ordered ZnSiAs$_{1.5}$P$_{0.5}$ [C2, no. 5], vacant P site; r2SCAN with HSE06 band edges (remark: further charges may be stable); zero-phonon line energy E$_{ZPL}$ for capture of an electron by the defect with charge +1: 1.00 eV; relaxation energy for electron capture in charge state +1: 0.17 eV; average vibrational quantum for electron capture by a centre of charge +1: 28 meV; lower bound on the Huang–Rhys factor S for electron capture in charge state +1: 6.3; classical energy barrier to non-radiative electron capture by the defect in charge state +1: 0.97 eV; vertical emission energy for radiative electron capture by the +1 state: 0.82 eV
Sc$_2$CuIn$_3$ [P3m1, no. 156]; GGA-PBEsol; volume per atom: 20.7 A^3/atom
PbBiF5 [P1]; r²SCAN; ΔH$_f$: -2.56 eV atom⁻¹
LaCu2InGe [P4/nmm]; r²SCAN; interband ε$_2$ at 3 eV: 13; interband ε$_2$ at 5 eV: 7.8
a-Al$_{0.26}$Ti$_{0.08}$Te$_{0.66}$O$_{1.87}$; r2SCAN with HSE06's shift (remark: a learned potential made the glass); calculated optical gap E$_{opt}$ from Tauc extrapolation: 3.779 eV; real part of the refractive index at 633 nm: 2.011
CsTi$_3$O(PO$_4$)(P$_2$O$_7$)$_2$ [Cm, no. 8]; r²SCAN; powder SHG coefficient: 2.53 pm/V; largest second-harmonic generation d coefficient for all-parallel polarisations: 4.68 pm/V; Miller's ratio: 0.236 pm/V
Sc$_3$WO$_6$ [R$\bar{3}$, no. 148]; r2SCAN+U; compression modulus: 194 GPa
PdSnGe [F-43m]; r²SCAN; mean Bader charge on palladium atoms: -0.71 e; mean Bader charge on tin atoms: 0.62 e; mean Bader charge on germanium atoms: 0.09 e
Mg$_7$Se$_6$Te [R3m, no. 160]; HSE; volume per atom: 27.4 A^3/atom
K2Mg(CO3)2 [R-3m], holes; r2SCAN + SOC; S at carrier concentration 1e+18 cm⁻³ and T = 300 K: 629 μV/K; S at carrier concentration 1e+19 cm⁻³ and T = 300 K: 431 μV/K; S at carrier concentration 1e+20 cm⁻³ and T = 300 K: 237 μV/K; S at carrier concentration 1e+21 cm⁻³ and T = 300 K: 66 μV/K
Sr2LaPd4Ge4 [Immm]; r²SCAN; mean Bader charge on strontium atoms: 1.41 e; mean Bader charge on lanthanum atoms: 1.60 e; mean Bader charge on palladium atoms: -0.74 e; mean Bader charge on germanium atoms: -0.37 e
PuTaO6 [C2/m]; r²SCAN; ΔH$_f$: -2.53 eV atom⁻¹
ordered Hf$_{0.75}$Ti$_{0.25}$N [Cmmm, no. 65]; vdW-DF3-opt1; volume per atom: 11.0 A^3/atom
Zr6CrSi2 [P-62m]; r²SCAN; density of states at the Fermi energy: 0.79 per eV per atom
Ti$_2$Tl [I4/mmm, no. 139]; HISS; lowest optical phonon frequency at Γ (imaginary shown as negative): 156.9 cm-1
(11$\bar{2}$0)-oriented ZrCuAl surface [P$\bar{6}$m2, no. 187], 4.2 Å thick; r²SCAN; γ$_{surf}$: 1.89 J/m²
Mg$_6$TiO$_8$ [Fm$\bar{3}$m, no. 225], +1% [001] uniaxial strain; LAK (remark: doubtful); conduction-band effective mass: 3.17 m_0
CaSeO$_3$ [P2$_1$/c, no. 14]; r²SCAN; average Bader volume of Ca: 12.0 Å^3; average Bader volume of Se: 14.3 Å^3; average Bader volume of O: 14.9 Å^3
BaMg$_2$Al$_2$N$_4$ [Cm, no. 8], conduction-band electrons; HSE06 + SOC; largest ratio of power factor to scattering time at 300 K: 7.0 ×10¹⁰ W/(m K² s); largest ratio of power factor to scattering time at 600 K: 22 ×10¹⁰ W/(m K² s); largest ratio of power factor to scattering time at 900 K: 39 ×10¹⁰ W/(m K² s)
Ca$_3$(BH$_4$)$_3$(BO$_3$) [Cmc2$_1$, no. 36], hole carriers; r2SCAN + SOC; largest ratio of power factor to scattering time at 300 K: 6.8 ×10¹⁰ W/(m K² s); largest ratio of power factor to scattering time at 600 K: 11 ×10¹⁰ W/(m K² s); largest ratio of power factor to scattering time at 900 K: 10 ×10¹⁰ W/(m K² s)
Pb3Ta on amorphous SiO2; r²SCAN (remark: a learned potential made the glass); effective work function: 3.998 eV; separated-electrode WF: 3.906 eV; unrelaxed interfacial separation energy per unit area: 0.067 J/m²
Ti2InN [P63/mmc], at 300 K; r²SCAN; median phonon mean free path for heat conduction: 31 nm; median phonon group velocity (heat-carrying modes): 3.0 km s⁻¹; median heat-carrier lifetime: 14 ps
LiAgMnI$_4$ [I$\bar{4}$, no. 82]; r2SCAN+U+rVV10; volume per atom: 35.5 A^3/atom
CaMg$_2$VF$_8$ [Cmmm, no. 65], 300 K; r2SCAN+U; force from third-order IFCs as % of that from second-order IFCs at classical thermal displacements: 20; percentage contribution of four-phonon processes to the scattering of heat-carrying phonons: 14; percentage of κ$_{lat}$ carried by phonon coherences: 7
ScZrPd [P4mm]; r²SCAN; interband ε$_2$ at 0.5 eV: 81; interband ε$_2$ at 0.75 eV: 51; interband ε$_2$ at 1 eV: 38; interband ε$_2$ at 1.25 eV: 31; interband ε$_2$ at 1.5 eV: 28; interband ε$_2$ at 2 eV: 16
SrNi3Sb3 [R-3c]; r²SCAN; net magnetic moment μ: 0.00 μ_B/atom
Bi$_2$Sb$_2$S$_3$ [R$\bar{3}$m, no. 166]; r2SCAN+rVV10; nearest-neighbour Bi–S distance: 2.75 Å; Sb–Sb nearest-neighbor distance: 2.86 Å
LiMg$_2$RuH$_7$ [P6$_3$/mmc, no. 194], Mg on the Ru site; HSE; trap level E$_t$ − E$_v$ (2+/0): 2.68 eV; trap depth E$_c$ − E$_t$ (2+/0): 1.86 eV
rutile-type IrO$_2$(101) grown on wurtzite-derived Mg$_2$PN$_3$(100); r2SCAN+rVV10; shortest distance across the interface: 1.90 Å; interface dipole potential step ΔV: 2.33 eV
Co$_3$NiMn$_4$ [Im$\bar{3}$m, no. 229]; PET-OMat-S (machine-learned potential) (remark: without LO-TO splitting); highest Γ-point phonon frequency: 292 cm-1
cubic KZnF$_3$(100) grown on tetragonal K$_2$HgO$_2$(001); r2SCAN+rVV10; ideal work of separation: 1.33 J/m²; shortest distance across the interface: 2.10 Å; interface dipole potential step ΔV: 3.61 eV
Bi$_2$Si$_3$O$_9$ [P6$_3$/m, no. 176]; r²SCAN; wavenumber of the most intense infrared band: 957 cm-1; I$_{IR}$ of the strongest band: 3530 km/mol; IR intensity summed over all modes: 12845 km/mol; highest polar LO phonon frequency: 1101 cm-1